Computed values

hybrid DFT (HSE06) gives K3ZrIr2O9 in #194 a calculated minimum direct band gap of 0.57 eV.